First-principles data

- LiNiO2 (P21/c): r2SCAN+U, harmonic first phononic bandgap edge ratio f_upper/f_lower from r2SCAN+U (1 when there is no gap) 1, r2SCAN+U ZPE 70.4 meV per atom, r2SCAN+U vibrational entropy S_vib at 298 K 61.2 J/(mol K)